When Sr2GeAs2TeO12 in C2/m is calculated with DFT-HSE06, the conventional cell volume (Z = 4) is 933.1 Å³.